Computed values

LDA gives Sr₂CdI₆ (P3̄1m) a formation energy of -1.64 eV atom⁻¹.
r2SCAN gives Cd₂OSe (Pnma) (evaluated at temperature T = 300 K) a heat-carrier mean free path (median) of 4.7 nm, a median phonon group velocity (heat-carrying modes) of 1.5 km/s and a median phonon lifetime (heat-carrying modes) of 3.4 ps.
r2SCAN gives Hf₂Nb₂Zn (I4/mmm) a formation energy of -0.12 eV atom⁻¹.
r²SCAN+rVV10 gives Cu₂TeI₄ (I4/m) an electric field gradient Vzz at I of 32.9 ×10²¹ V/m², a ηQ(I) of 0.10, a magnitude of CQ(I) of 548 MHz and an I NQR frequency ν_NQR (highest line) of 164 MHz.
r2SCAN predicts that Zr2CN4 (P-3m1) (remark: without LO-TO splitting) has a highest-frequency Γ mode without LO–TO splitting of 2107 cm-1.
r2SCAN gives Ca2LaMg9 (R-3m) a modulus of rigidity of 22.7 GPa, a Young's modulus (Y) of 56.0 GPa, a Poisson's ratio of 0.24, a volumetric mass density of 2.22 g/cm³, a bulk modulus under hydrostatic loading of 35.3 GPa and a universal anisotropy index A^U of 0.20.
r²SCAN+rVV10 with HSE06 band edges gives Cc Cu₂SnS₃(010)/Pnma Sb₂S₃(100) a valence band offset ΔEv (positive if lower in the substrate) of 0.48 eV and a conduction band offset ΔEc (positive if lower in the substrate) of -0.70 eV.
HSE06 gives Li4Tb3BiS8 (R-3m) (remark: 4f levels left out) a calculated energy gap of 2.77 eV.
r2SCAN gives Ba₂Pd₄InSb₃ (P4̄m2) a resistivity × MFP, worst axis of 38.0 ×10⁻¹⁶ Ω m².
r²SCAN+U gives CaMn2(P2O7)2 (P1) a ∂Eg/∂p of 64.5 meV/GPa, a calculated band gap volume deformation potential of -2.96 eV, a calculated direct-gap volume deformation potential aV of -2.76 eV, a volume scaling exponent of the magnetic moment of 0.05 and a bulk modulus under hydrostatic loading of 45.8 GPa.
M06-2X gives ScAg3As2O8 (C2/m) (at 8 GPa) a calculated energy gap of 6.18 eV.
HSE06 gives Ti₃SnN₂ (P6₃/mmc) a mean density of states in a window of roughly ±0.4 eV centred on EF of 0.417 states/eV per atom.
r2SCAN predicts that Cu3Au2Zn3 (Pmmm) has a CIELAB lightness L* of 83, a CIELAB a* of 12, a CIELAB b* of 6 and a CIELAB chroma of 13.
r2SCAN predicts that HfTiNbPt (P4mm) has a CIELAB lightness L* of 82, a CIELAB a* of 0.00, a CIELAB b* of 9 and a CIELAB chroma of 9.
r2SCAN predicts that ScRh6Si4 (P-6m2) has a mean imaginary part of the interband dielectric function from 800 to 2500 nm of 34.
HSE06 gives Mg2ZnCdSe4 (Cm) (+3% biaxial strain in the (010) plane, other dimensions held) a calculated energy gap of 2.28 eV.
HSE06 gives Cu incorporated on the Si site in melt-quenched amorphous Si₄₂.₈₆N₅₇.₁₄ (site average) (remark: this method failed its lab check in oxides; a learned potential made the glass; only 2 of 6 sites gave a value) a defect U_eff, charge state -2 of 1.86 eV.
HSE06 predicts that Co₂PtS₄ (Fd3̄m) has a calculated band gap in the presence of spin-orbit coupling of 0.00 eV.
r2SCAN gives SrCaSn (P6₃/mmc) a magnitude of CQ(Ca) of 2.52 MHz, a Ca NQR frequency ν_NQR (highest line) of 0.540 MHz, an electric field gradient Vzz at Sn of 8.07 ×10²¹ V/m² and a ηQ(Sn) of 0.00.
r²SCAN+rVV10 gives C19H18FNO (P21) a carbon 2p occupation number per atom of 2.8, a carbon 2p band centre (filled states only, valence band top at zero) of -4.60 eV, a hydrogen 1s occupation number per atom of 0.7, a hydrogen 1s band centre (filled states only, valence band top at zero) of -5.43 eV, an oxygen 2p occupation number per atom of 4.6 and an oxygen 2p band centre (filled states only, valence band top at zero) of -2.91 eV.
r2SCAN predicts that Zn₂Al₂S₅ (P2₁) has an elastic tensor component C46 of -0.1 GPa.
r2SCAN predicts that BaVOF₅ (Pbcm) has a B/G of 3.38, a longitudinal sound velocity of 3.33 km/s, a transverse wave speed cT of 1.53 km/s, a mean acoustic wave velocity of 1.73 km/s, a T_Debye of 209 K and a lower limit of lattice thermal conductivity of 0.59 W/m-K.
r²SCAN+SOC predicts that negative charge carriers (e⁻) in ZrGeF₆ (P2/c) (remark: The electrons are so heavy that they may hop rather than move in bands, which the calculation assumes) has a S (600 K, doping 1e+18 cm⁻³) of -788 μV/K, a S (600 K, doping 1e+19 cm⁻³) of -589 μV/K, a S (600 K, doping 1e+20 cm⁻³) of -391 μV/K and a S (600 K, doping 1e+21 cm⁻³) of -191 μV/K.
HSE06+SOC predicts that an InGaAs (87.5% In)/In₀.₈₁₂₅Al₀.₁₈₇₅As₀.₈₇₅Sb₀.₁₂₅ heterostructure, (001) orientation, at the in-plane lattice constant of In₀.₈₇₅Al₀.₁₂₅As has a conduction band offset ΔEc (positive if lower in the first layer) of 0.233 eV, a valence band offset ΔEv (positive if lower in the second layer) of -0.0531 eV, a calculated band gap of the first layer of 0.338 eV and a calculated band gap of the second layer of 0.518 eV.
r²SCAN+D3(BJ) predicts that a sheet of Mo2S2SeTe (Cm) (2 layers) has a cleaving energy of 0.45 J m⁻².
r²SCAN+rVV10 predicts that AgAuSe (P2₁) (evaluated at temperature T = 300 K) has a lattice thermal conductivity κL of an individual 100 nm crystallite along the a axis of 0.31 W/m-K, a κL along b in a single 100 nm grain of 0.83 W/m-K and a phonon thermal conductivity in the c direction inside one 100 nm grain of 0.70 W/m-K.
r2SCAN gives chalcopyrite cadmium germanium diphosphide (+0.5% (001) biaxial strain) a lowest optical phonon frequency at Γ (imaginary shown as negative) of 64.96 cm-1.
r2SCAN predicts that Ti3GeO8 (C222) has a powder d_eff of 5.71 pm/V, a maximum SHG coefficient d for parallel pump and harmonic polarizations of 7.80 pm/V and a Miller coefficient of 0.066 pm/V.
r²SCAN+rVV10 gives Ag₄HfTe₄ (I4̄2m) a vibrational Helmholtz free energy at 50 K of 17 meV atom⁻¹, a vibrational Helmholtz free energy at 100 K of 8 meV atom⁻¹, a vibrational Helmholtz free energy at 200 K of -24 meV atom⁻¹, a vibrational Helmholtz free energy at 298 K of -68 meV atom⁻¹, a vibrational Helmholtz free energy at 600 K of -247 meV atom⁻¹ and a vibrational Helmholtz free energy at 1000 K of -545 meV atom⁻¹.
r²SCAN+rVV10 predicts that Pnma CaZrO3(100) on Im-3m W(110) (remark: an idealized interface; this method failed its lab check) has a frozen-ion inverse interfacial capacitance of -2.6 m²/F and an interface contribution to EOT (frozen ions) of -0.9 Å.
r2SCAN gives Y₄Ga₂O₉ (P2₁/c) (evaluated at temperature T = 300 K) a third-order force as a percentage of the second-order force for classical thermal displacements of 15, a four-phonon share of heat-carrying phonon scattering in per cent of 12 and a Wigner coherence term as a percentage of total κL of 24.
In the lab, unstrained Bi2O3 (α, monoclinic, P21/c) shows a band gap of 2.85 eV. HSE06 gives α-Bi2O3 (P21/c) (+1.5% biaxial strain in the (001) plane) a calculated energy gap of 3.33 eV.